| compound | symmetry | theory | N(E<sub>F</sub>) [per eV per atom] |
|---|---|---|---|
| V6Rh12Zn | R-3 | r2SCAN | 0.82 |
| Y<sub>2</sub>NiZnC | P4/mmm, tetragonal | r2SCAN | 0.75 |
| SrPd<sub>4</sub>Ge | C2/m, monoclinic | r2SCAN | 0.51 |
| GdY<sub>3</sub>Au<sub>4</sub> | Pm, monoclinic | r2SCAN | 0.75 |
| ScTiO | P4/nmm, tetragonal | r2SCAN | 0.61 |
| Ni<sub>4</sub>AuZn<sub>5</sub> | P4/mmm, tetragonal | r2SCAN | 0.32 |
| CeAu2In4 | Pnma, #62 | r2SCAN | 0.34 |
| Pt<sub>2</sub>AuIn | I4/mmm, tetragonal | r2SCAN | 0.27 |